Simulation summary

Formula & Symmetry & Functional & Bulk modulus [GPa] \\
\hline
Ag$_{2}$ZnIn$_{2}$S$_{5}$ & C222$_{1}$ & r²SCAN+rVV10 & 66 \\